Simulation summary

HSEsol predicts that Zr3Bi2Sb (Cmcm, No. 63) has a unit cell volume of 569.7 Å³ and a number of atoms in the cell of 24.